First-principles data

Compound; Space group; Functional; Remark; Result
NbSeBr; C2/m; DFT-r2SCAN; -; volume of the unit cell (36 atoms) 921.6 Å³
V2Mn3CoPb2; R3m; SG4; -; unit cell volume (hexagonal axes, 24 atoms) 327.2 Å³
MoCr; Pm-3m; MACE-MPA-0 (machine-learned potential); -; cell volume V (2 atoms) 27.41 Å³
Ti₂Ta₇O₉; C2/m; DFT-PBE; -; "conventional cell volume 445.0 Å³; number of atoms in the cell 36; volume per atom 12.36 Å³"
MnPt₅; Cmmm; MACE-MPA-0 (machine-learned potential); -; conventional cell volume (12 atoms) 184.2 Å³
Li₃CuZn₂Ge₂; P-4m2; DFT-r2SCAN; -; "unit-cell volume 111.4 Å³; number of formula units Z 1"
EuNiAl₄; Pmma; DFT-r2SCAN; -; volume of the conventional unit cell (12 atoms) 213.0 Å³
Sc₃CoNiZn; I4/mmm; DFT-PBEsol; -; "unit cell volume 381.1 Å³; number of formula units Z 4"
CoIn; C2/m; PET-OMat-S (machine-learned potential); -; volume of the unit cell (Z = 8) 270.2 Å³
Cs₂BrI; P4/mmm; DFT-PBE; -; "volume of the unit cell 186.4 Å³; number of formula units Z 1"
Na₂CrFeF₆; C2/m; CHGNet 0.3.0 (machine-learned potential); -; "unit cell volume (20 atoms) 248.9 Å³; volume per atom 12.44 Å³"
Ag₇PdF₁₂; R-3; DFT-r2SCAN; -; cell volume (hexagonal axes, Z = 3) 894.6 Å³
ZrCl4; P2/c; revPBE; it relaxed far from the starting structure; cell volume V (Z = 2) 489.0 Å³
tapiolite FeTa₂O₆; -; DFT-PBE; -; "unit cell volume 212.6 Å³; number of formula units Z 2; volume per atom 11.81 Å³"
Y₃Cu₂Ag; P4/mmm; WC; -; cell volume V (Z = 1) 126.5 Å³
Mg₂Si₂PAs₃; C2; DFT-HSE06; -; unit cell volume (16 atoms) 362.1 Å³